Calculated properties

r²SCAN gives Sr4Nb25O40 (space group P2/m) a volume of the unit cell (Z = 1) of 885.3 Å³ and a volume per atom of 12.83 Å³.

MACE-MPA-0 (machine-learned potential) predicts that Ba2SnPbO6 (space group C2/m) has a unit-cell volume of 310.4 Å³ and a number of formula units Z of 2.

optPBE-vdW predicts that CaIrNi (space group Imma) has a volume of the conventional unit cell (Z = 4) of 202.8 Å³.

r²SCAN predicts that ZnGa2TeS3 (space group P1) has a cell volume (Z = 1) of 164.1 Å³.